DFT results

| Formula | Space group | Case | lab value | Functional | Remark | Result |
|---|---|---|---|---|---|---|
| titanite-type AlCaSiO4F | - | Co_Al center | - | DD-RSH-CAM | further charges may be stable | (1+/0) level relative to the valence band maximum 0.91 eV; (1+/0) level's depth below the conduction band minimum 8.71 eV; (0/1−) level relative to the valence band maximum 2.42 eV; (0/1−) level's depth below the conduction band minimum 7.20 eV; (1−/2−) level relative to the valence band maximum 9.57 eV; (1−/2−) level's depth below the conduction band minimum 0.05 eV |
| In2Os | Fddd, #70 | - | - | DFT (PBEsol) | - | VRH shear modulus G 53.65 GPa; Hill-averaged Young's modulus 143.9 GPa; Poisson's ratio from the Hill-averaged bulk and shear moduli 0.341; vL (polycrystal) 4.157 km s⁻¹; S-wave velocity of the polycrystalline material 2.042 km s⁻¹; Debye temperature from elastic constants 260.2 K |
| chalcopyrite CdSiAs2 | - | (100)-plane biaxial strain: +1% | - | DFT (PBEsol) | - | atomic volume 23.9 A^3/atom |
| MoCuF6 (010) surface | P-1, #2 | F-terminated, with F and F beneath | - | r2SCAN+U | - | isotropic part of the surface stress tensor (positive for tension) 0.4 N/m |
| FeMgAs | P4/nmm, #129 | double counting: fixed, kelvin: 600 | - | PBEsol+DMFT at 600 K with a fixed double counting | - | percentage of magnetic-ion-derived states at the poorer edge of the DMFT gap Eg, reported as 0 if Eg is zero or set by a wide band 0.00 % |
| P213 ZrOS(110) on F-43m InSb(110) | - | - | - | r2SCAN+rVV10 | - | interface separation energy 0.42 J m⁻²; shortest interatomic distance across the interface 2.48 Å; potential step due to the interface dipole 0.22 eV |
| Hf5In2 | C2/m | - | - | r2SCAN meta-GGA | - | ρλ along the worst axis 26.0 ×10⁻¹⁶ Ω m² |
| ScCuBaTeSe2 | Cmcm, #63 | - | - | HSE06 + SOC | - | undoped electrical conductivity over relaxation time at 600 K 0.00047 ×10¹⁸ per Ω m s; undoped electrical conductivity over relaxation time at 900 K 0.017 ×10¹⁸ per Ω m s |
| CdMgTe2 | I-42d, #122 | - | - | r2SCAN+rVV10 with HSE06 band edges | - | p-type pinning level above the valence band edge 0.11 eV; n-type Fermi-level limit below the conduction band edge 0.09 eV |
| Zn5Au4Hf | P4/mmm, #123 | - | - | r2SCAN meta-GGA | - | partial DOS of Hf 5d states at EF per eV and Hf atom 1.21; partial DOS of Au 5d states at EF per eV and Au atom 0.062; partial DOS of Zn 3d states at EF per eV and Zn atom 0.009 |
| Cd3ZnTe3S | Pmm2 | -1% uniaxial strain along [001] | - | HSE06 hybrid DFT | - | lowest q = 0 optical phonon frequency ν_opt (minus sign if imaginary) 34.49 1/cm |
| tetragonal Fe2B | I4/mcm | - | - | PBEsol+DMFT | - | largest persistent d-electron local moment in the paramagnet 1.053 μB; maximum instantaneous local moment of a d shell 2.019 μB; mass enhancement m*/m 2.420 |
| Ca2SiS4 | P21 | - | - | r2SCAN meta-GGA | - | EFG tensor eigenvalue Vzz for Si -0.58 ×10²¹ V/m²; asymmetry parameter of the electric field gradient at Si 0.62 |
| Tb5Li3Te8 | R-3m, #166 | - | - | r2SCAN+rVV10, harmonic | - | square root of the one-axis MSD of tellurium atoms at 298 K from vdW-corrected r²SCAN 0.1 Å |
| S | P3221, #154 | at a pressure of 0.5 GPa | S (Fddd) at ambient pressure: band gap 2.5 eV | r2SCAN0 | - | calculated Eg 4.13 eV |
| BaNiO3-type TiBaSe3 | - | hole transport | - | r2SCAN + SOC | The undoped crystal's own electrons and holes change the coefficient by 10 μV/K or more up to 10²¹ per cm³ at 300 K, up to 10²¹ at 600 K and up to 10²¹ at 900 K, and the second set's often at heavier doping and lower temperature too. Those values, of which some even have their sign reversed, hang on the overlap, and on giving electrons and holes the same relaxation time. r2SCAN can close a real gap. HSE06 gives these bands no gap | Seebeck coefficient at 900 K and a carrier concentration of 1e+18 cm⁻³ 13 μV K⁻¹; Seebeck coefficient at 900 K and a carrier concentration of 1e+19 cm⁻³ 14 μV K⁻¹; Seebeck coefficient at 900 K and a carrier concentration of 1e+20 cm⁻³ 19 μV K⁻¹; Seebeck coefficient at 900 K and a carrier concentration of 1e+21 cm⁻³ 74 μV K⁻¹ |
| Fm-3m Na2O(110) deposited on P21/c Sr2B2O5(001) | - | - | - | r2SCAN+rVV10 with HSE06 band edges | - | barrier height for holes going from the film to the substrate 1.15 eV; barrier height for electrons going from the substrate to the film -1.42 eV |
| La2NBr2F | Ibam, #72 | O_N center, growth conditions most conducive to defect formation | - | r2SCAN with HSE06 band edges | further charges may be stable | formation energy (EF = Eg/2) -1.43 eV |
| BaMgTe2O7 | Ama2 | N on O's site, site 4b at 0.25 0.49 0.96, in the growth that favours it most | - | r2SCAN with HSE06 band edges | - | formation energy (EF = Eg/2) 4.05 eV |
| Au2Ca (011) surface | Imma, #74 | CaAu-terminated, with Au beneath | - | r2SCAN meta-GGA | - | surface energy per unit area 0.76 J m⁻² |
| CoV3Hf2 | R-3m, #166 | - | - | PBEsol + SOC | - | electron-phonon interaction constant λel-ph 0.28; share of the total EPC constant due to the three lowest-frequency phonon branches 22 %; superconducting critical temperature Tc 0.00 K; Tc (anisotropic) 0.00 K; electronic heat capacity coefficient renormalised by electron-phonon coupling 12 mJ/(K² mol of formula units); sum of the spin-up and spin-down DOS at the Fermi energy 0.64 per eV per atom |
| Ti4N3 | I4/mmm, #139 | at a pressure of 10 GPa | - | r2SCAN meta-GGA | - | density of states within about 0.2 eV of the Fermi energy 0.510 states/eV per atom |
| Al2In3Sb3As2 | Cm, #8 | (001)-plane biaxial strain: +2%, cell clamped out of plane | - | DFT (PBEsol) | - | elastic strain energy 8.361 meV atom⁻¹; mean in-plane stress σ∥ (positive = tensile) 2.183 GPa |
| NaGeI3 | P21/m, #11 | - | - | r2SCAN+rVV10 | - | mean Bader charge on sodium atoms 0.86 e; mean Bader charge on germanium atoms 0.77 e; mean Bader charge on iodine atoms -0.54 e |
| Zn4SeS3 | R3m | Al on Zn's site, site 3a at 0 0 0 | - | HSE06 hybrid DFT | - | (1+/0) level relative to the valence band maximum 2.69 eV; (1+/0) level's depth below the conduction band minimum 0.03 eV |
| SrGeB2O6 | R-3, #148 | - | - | r2SCAN meta-GGA | - | mean Bader charge on strontium atoms 1.69 e; mean Bader charge on germanium atoms 2.64 e; mean Bader charge on boron atoms 2.42 e; mean Bader charge on oxygen atoms -1.53 e |
| Ag2LaSrGe2 | P-3m1, #164 | - | - | SevenNet-l3i5 (machine-learned potential) | - | lowest q = 0 optical phonon frequency ν_opt (minus sign if imaginary) 34.26 1/cm |
| PdBaSe | P213, #198 | - | - | HSE06 hybrid DFT | - | calculated lowest direct bandgap 1.66 eV; calculated band gap in the presence of spin-orbit coupling 1.14 eV |
| chalcopyrite ZnSiSb2 | - | - | - | HSE06 hybrid DFT | - | calculated lowest direct bandgap 1.291 eV |
| ZrPdBaS3 | P21/m, #11 | - | - | HSE06 + SOC | - | hole effective mass along the heaviest direction 4.7 m_e; valence-band density-of-states effective mass 1.4 m_e; NV (300 K) 4.3e+19 cm^-3 |
| Zn8Ga4NbSb3N16 | P1 | (01-1) surface | - | r2SCAN meta-GGA | - | surface energy per unit area 1.37 J m⁻² |
| Ra2La2Cu2Ti2O11 | P4/mmm | - | - | r2SCAN+U | - | number of electrons in occupied 3d states per Ti atom 1.9; normalized first moment of the occupied Ti 3d projected density of states about the VBM -3.35 eV; number of electrons in occupied 2p states per O atom 5.0; normalized first moment of the occupied O 2p projected density of states about the VBM -2.26 eV |